CdI2-type S2Si by rev-vdW-DF2 → cell volume 54.55 Å³, number of formula units Z 1